formula & space group & method & result \\
\hline
TcCrF₆ & C2/m, No. 12 & r2SCAN+U & Cr 3d orbital occupancy per atom 3.9; occupied Cr 3d band center relative to the valence band maximum -4.60 eV; Tc 4d orbital occupancy per atom 4.9; occupied Tc 4d band center relative to the valence band maximum -3.48 eV; F 2p orbital occupancy per atom 5.6; occupied F 2p band center relative to the valence band maximum -6.81 eV \\
Bi₂Ni₄ZrHf₂Sb₂ & I4̄2m, No. 121 & r²SCAN & Hf 5d orbital occupancy per atom 3.2; occupied Hf 5d band center relative to the valence band maximum -2.62 eV; Zr 4d orbital occupancy per atom 3.2; occupied Zr 4d band center relative to the valence band maximum -2.24 eV; Ni 3d orbital occupancy per atom 8.9; occupied Ni 3d band center relative to the valence band maximum -2.10 eV \\
Th₂TlRb₃Se₆ & C2/m, No. 12 & r2SCAN+rVV10 & Rb 4p orbital occupancy per atom 6.0; occupied Rb 4p band center relative to the valence band maximum -11.02 eV; Tl 6s orbital occupancy per atom 1.9; occupied Tl 6s band center relative to the valence band maximum -4.03 eV; Tl 6p orbital occupancy per atom 1.0; Th 6d orbital occupancy per atom 2.3 \\
CuGdSb₂ & P4/nmm, No. 129 & r²SCAN & Gd 5d orbital occupancy per atom 2.3; occupied Gd 5d band center relative to the Fermi level -2.86 eV; Gd 4f orbital occupancy per atom 7.1; occupied Gd 4f band center relative to the Fermi level -5.67 eV; Cu 3d orbital occupancy per atom 9.8; occupied Cu 3d band center relative to the Fermi level -3.18 eV \\
MgCu₇Y₈O₂₀ & P1, No. 1 & r2SCAN+U & Y 4d orbital occupancy per atom 1.2; occupied Y 4d band center relative to the valence band maximum -3.08 eV; Cu 3d orbital occupancy per atom 9.2; occupied Cu 3d band center relative to the valence band maximum -3.52 eV; O 2p orbital occupancy per atom 5.1; occupied O 2p band center relative to the valence band maximum -2.49 eV \\
CdTiGeO5 & C2/c & r²SCAN & Cd 4d orbital occupancy per atom 10; occupied Cd 4d band center relative to the valence band maximum -6.31 eV; Ti 3d orbital occupancy per atom 1.9; occupied Ti 3d band center relative to the valence band maximum -3.03 eV; Ge 4s orbital occupancy per atom 0.5; occupied Ge 4s band center relative to the valence band maximum -6.89 eV \\
NpC & R-3m & r²SCAN & Np 6d orbital occupancy per atom 2.4; Np 5f orbital occupancy per atom 3.7; occupied Np 5f band center relative to the Fermi level -1.11 eV; C 2p orbital occupancy per atom 2.9; occupied C 2p band center relative to the Fermi level -1.93 eV \\
Hf₂Sc₆Y & P6̄m2, No. 187 & r²SCAN & Y 4d orbital occupancy per atom 2.3; occupied Y 4d band center relative to the Fermi level -1.19 eV; Sc 3d orbital occupancy per atom 1.8; occupied Sc 3d band center relative to the Fermi level -0.94 eV; Hf 5d orbital occupancy per atom 3.1; occupied Hf 5d band center relative to the Fermi level -1.25 eV \\
InFeNb₆ & Pm3̄, No. 200 & r²SCAN & Nb 4d orbital occupancy per atom 4.3; occupied Nb 4d band center relative to the Fermi level -1.94 eV; Fe 3d orbital occupancy per atom 6.6; occupied Fe 3d band center relative to the Fermi level -2.64 eV; In 5s orbital occupancy per atom 1.0; occupied In 5s band center relative to the Fermi level -6.76 eV \\
BiAuLa & C2/m, No. 12 & r2SCAN+rVV10 & La 5d orbital occupancy per atom 2.1; occupied La 5d band center relative to the Fermi level -2.71 eV; La 4f orbital occupancy per atom 0.2; occupied La 4f band center relative to the Fermi level -2.01 eV; Au 5d orbital occupancy per atom 9.6; occupied Au 5d band center relative to the Fermi level -4.96 eV \\
Zn₂Cu₄VTi & P4/mmm, No. 123 & r²SCAN & Zn 3d orbital occupancy per atom 10; occupied Zn 3d band center relative to the Fermi level -7.44 eV \\
La2ZnRuO6 & R-3 & r²SCAN & La 5d orbital occupancy per atom 1.2; occupied La 5d band center relative to the valence band maximum -4.39 eV; La 4f orbital occupancy per atom 0.2; occupied La 4f band center relative to the valence band maximum -3.43 eV; Zn 3d orbital occupancy per atom 9.9; occupied Zn 3d band center relative to the valence band maximum -6.02 eV \\
Tl2ReF7 & C2/c & r²SCAN & Tl 6s orbital occupancy per atom 1.9; occupied Tl 6s band center relative to the valence band maximum -3.31 eV; Tl 6p orbital occupancy per atom 0.4; occupied Tl 6p band center relative to the valence band maximum -4.89 eV; Re 5d orbital occupancy per atom 4.0; occupied Re 5d band center relative to the valence band maximum -4.90 eV \\
Nb₄HfBa₃O₁₅ & P4bm, No. 100 & r²SCAN & O 2p orbital occupancy per atom 5.0; occupied O 2p band center relative to the valence band maximum -2.34 eV \\
C12H12BrIO2 & P-1 & r2SCAN+rVV10 & I 5p orbital occupancy per atom 5.0; occupied I 5p band center relative to the valence band maximum -0.93 eV; Br 4p orbital occupancy per atom 5.0; occupied Br 4p band center relative to the valence band maximum -2.00 eV \\
La3Co2Ga2N3 & I4/mmm & r²SCAN & Ga 4s orbital occupancy per atom 1.1; occupied Ga 4s band center relative to the Fermi level -6.91 eV; Ga 4p orbital occupancy per atom 2.2; occupied Ga 4p band center relative to the Fermi level -3.44 eV; N 2p orbital occupancy per atom 4.0; occupied N 2p band center relative to the Fermi level -2.96 eV \\